{"compound": "CaFeC2", "space_group": "Cc", "method": "DFT-r2SCAN", "unit cell volume (Z = 4) [Å³]": 205.0}
{"compound": "KMgP", "space_group": "P4/nmm", "method": "DFT-r2SCAN", "unit cell volume [Å³]": 149.6, "number of atoms in the cell": 6, "volume per atom [Å³]": 24.94}
{"compound": "Ba4SbCl5", "space_group": "Immm", "method": "r2SCAN+D3(BJ)-ATM", "unit cell volume [Å³]": 754.5, "number of formula units Z": 2, "volume per atom [Å³]": 37.73}
{"compound": "NaCaClBr2", "space_group": "Cmcm", "method": "DFT-PBEsol", "unit cell volume [Å³]": 541.2, "number of formula units Z": 4}